First-principles data

PBE run on Zr2RuN3 (P-3m1) finished: cell volume (6 atoms) = 67.33 Å³
r2SCAN run on SrCaCo4Ge4 (Cmmm) finished: cell volume = 332.5 Å³, number of formula units Z = 2
HISS+SOC run on In8N7Sb (P-4m2) finished: cell volume (16 atoms) = 269.9 Å³
revPBE+D3(BJ) run on InGaSe2 (P-6m2) finished: cell volume = 211.6 Å³, number of atoms in the cell = 8, volume per atom = 26.45 Å³
r2SCAN run on rock-salt NaCl (Fm-3m) finished: cell volume (8 atoms) = 175.3 Å³
PET-MAD-S 1.6 (machine-learned potential) run on InGaMgO4 (R3m) finished: cell volume (hexagonal axes) = 243.5 Å³, number of formula units Z = 3
r²SCAN+rVV10 run on C6N16 (P63/m) finished: cell volume = 526.2 Å³, number of formula units Z = 2
RPBE run on CoCuSbP (P3m1) finished: cell volume (Z = 1) = 65.88 Å³
r2SCAN run on Cu2InAlSe2S2 (P1) finished: cell volume = 170.6 Å³, number of formula units Z = 1, volume per atom = 21.32 Å³
EAM (force field) run on L12 TaCo3 (Pm-3m) finished: cell volume = 49.33 Å³, number of formula units Z = 1
r2SCAN run on Cs2PdCdBr6 (I4/mmm) finished: cell volume (Z = 2) = 677.7 Å³, volume per atom = 33.88 Å³
vdW-DF3-opt1 run on IrPdO2 (R-3m) finished: cell volume (hexagonal axes) = 149.8 Å³, number of atoms in the cell = 12, volume per atom = 12.48 Å³
r2SCAN run on chlorothionite K2Cu(SO4)Cl2 finished: cell volume (40 atoms) = 769.6 Å³
vdW-DF run on NaCaLaF6 (P3) finished: cell volume (9 atoms) = 126.7 Å³
rigid-ion Morse (force field) run on rutile TiO2 finished: cell volume = 62.80 Å³, number of atoms in the cell = 6, volume per atom = 10.47 Å³
PET-MAD-S 1.6 (machine-learned potential) run on In2B4As3Sb3 (P3m1) finished: cell volume = 245.0 Å³, number of atoms in the cell = 12
r2SCAN run on Ca2Rh5B4 (Fmmm) finished: cell volume = 598.8 Å³, number of formula units Z = 4
PET-MAD-S 1.6 (machine-learned potential) run on HfZr4Ti3Si8 (Pm) finished: cell volume = 264.8 Å³, number of atoms in the cell = 16
r2SCAN run on CsSrRu3RhAs4 (Pmm2) finished: cell volume (10 atoms) = 222.6 Å³
PET-OMat-S (machine-learned potential) run on γ-Au5Zn8 (I-43m) finished: cell volume (Z = 4) = 839.1 Å³, volume per atom = 16.14 Å³
PET-OMat-S (machine-learned potential) run on CdCu2 (I4/mmm) finished: cell volume (Z = 2) = 88.72 Å³
r2SCAN run on Sn2SiGe3N8 (Pm) finished: cell volume (14 atoms) = 183.9 Å³
MACE-MPA-0 (machine-learned potential) run on Fe4CoO5 (I4/mmm) finished: cell volume (Z = 2) = 218.4 Å³
LDA run on PbGe3Se2Te2 (Cm) finished: cell volume (Z = 2) = 404.2 Å³